rhombohedral TiGeO₃ (R3̄) | r2SCANh | unit cell volume (hexagonal axes, Z = 6): 437.1 Å³ | volume per atom: 14.57 Å³
rhombohedral TaNb₂C₃ (R32) | PET-MAD-S 1.6 (machine-learned potential) | unit cell volume (hexagonal axes, Z = 3): 209.7 Å³
tetragonal ScInGa₂N₄ (I4̄) | r²SCAN | unit cell volume (16 atoms): 209.2 Å³ | volume per atom: 13.07 Å³
monoclinic Cu₂FeF₆ (P2₁/c) | r2SCAN+U | unit cell volume (18 atoms): 210.6 Å³